Calculated properties

hybrid DFT (HSE06) predicts that a Mg_In center in CdIn2GeAs4 (I-42m) has a (0/-1) defect level above the top of the valence band of 0.02 eV and a (0/-1) defect level below the bottom of the conduction band of 0.45 eV.
AMSET (on r2SCAN's bands) gives CdAlSbS (Pca21) (light: sun, lifetime: 1, gap: G0W0, bands: semilocal) an electron mobility in the cell of 487.3 cm²/(V s) and a hole mobility in the cell of 62.3 cm²/(V s).
DFT (r2SCAN) predicts that Hf3Zn3N (Fd-3m) has a dω_max/dP of 5.4 cm-1/GPa, a mode Grüneisen parameter of the highest-frequency phonon of 1.42, a γ_min for phonon modes with ω ≥ 50 cm-1 of 1.0 and a K0 of 150 GPa.
r2SCAN+rVV10 with HSE06 band edges gives tetragonal BaCu2O2(112) deposited on anti-Ruddlesden-Popper Ca4P2O(101) a ΔEv (film relative to the substrate) of -1.30 eV and a ΔEc (film relative to the substrate) of -0.749 eV.
hybrid DFT (HSE06) predicts that AgMg2(PO4)2 (I4cm) has a calculated minimum direct band gap of 2.44 eV.
r2SCAN with spin–orbit coupling gives valence-band holes in Rb2AgTaS4 (Fddd) a maximum PF/τ at 300 K of 12 ×10¹⁰ W/(m K² s), a maximum PF/τ at 600 K of 27 ×10¹⁰ W/(m K² s) and a maximum PF/τ at 900 K of 37 ×10¹⁰ W/(m K² s).
HSE06 with spin–orbit coupling gives electron transport in CuVO4 (Imma) a maximum PF/τ at 300 K of 26 ×10¹⁰ W/(m K² s), a maximum PF/τ at 600 K of 38 ×10¹⁰ W/(m K² s) and a maximum PF/τ at 900 K of 42 ×10¹⁰ W/(m K² s).
DFT (r2SCAN) gives ZrTi2 (P6/mmm) a mean atomic volume of 19.6 Å³/atom.
r2SCAN+rVV10 predicts that TlCuBr5 (C2/c) has a splitting between the top valence band and the next same-spin band of 0.11 eV.
HSE06 with spin–orbit coupling predicts that the In0.125Al0.8125Ga0.0625N/In0.125Al0.4375Ga0.4375N heterojunction on a (0001) GaN substrate (remark: this method failed a lab check: barrier for holes) has a ΔEv (first layer relative to the second layer) of -0.193 eV.
HSE06 with spin–orbit coupling gives electrons in Si2Se (Cmcm) a maximum PF/τ at 600 K with a Seebeck coefficient of at least 100 μV/K in magnitude of 15 ×10¹⁰ W/(m K² s) and a maximum PF/τ at 900 K with a Seebeck coefficient of at least 100 μV/K in magnitude of 24 ×10¹⁰ W/(m K² s).
DFT (r2SCAN) predicts that Cu7Ag (Fm-3m) has a calculated band-gap energy of 0.00 eV.
r2SCAN+rVV10 gives TiW3S6Te2 (P3m1) a D(E) averaged from about 0.4 eV below to about 0.4 eV above EF of 0.172 states/eV per atom.
HSE06 with spin–orbit coupling gives the Al0.375Ga0.625Sb/Al0.9375Ga0.0625Sb heterojunction on a (001) In0.25Al0.75Sb substrate a ΔEc (second layer relative to the first layer) of 0.256 eV, a ΔEv (first layer relative to the second layer) of 0.293 eV, a calculated energy gap of the first layer of 0.772 eV and a calculated energy gap of the second layer of 1.320 eV.
r2SCAN with HSE06 band edges predicts that a Ba_Rb center in Rb2NaHoF6 (I4/m) (remark: further charges may be stable) has a ZPL (h⁺ capture at q = 0) of 7.89 eV, a Franck–Condon relaxation energy on hole trapping by the 0 charge state of 2.01 eV, a mean energy of the phonons coupled to hole capture by a centre of charge 0 of 30 meV, a lower-bound Huang-Rhys factor for capture of a hole by the defect with charge 0 of 67.3, a classical barrier height Eb for nonradiative h⁺ capture at q = 0 of 4.30 eV and an Eem (radiative h⁺ capture, initial charge 0) of 5.88 eV.
hybrid DFT (HSE06) gives NiIrP (F-43m) a calculated band-gap energy of 0.00 eV.